First-principles data

cubic Sc2IrPd in Fm-3m, No. 225 / DFT (r2SCAN) / unscreened plasma energy of free electrons: 5.81 eV / lowest plasmon: 11.13 eV / plasmonic quality −ε1/ε2 at 633 nm: 0.84 / sunlight absorbed by an opaque piece: 40 % / daylight through a 10 nm film: 46 % / mean interband ε2 from 800 to 2500 nm: 27
monoclinic Pb3SnSeS3 in Cm, No. 8 / hybrid DFT (HSE06) (remark: doubtful: it includes the strain energy of another functional's geometry) / energy of mixing from Pb3SnS4 and Pb3SnSe4 in the C2/m structure: 3.368 meV/atom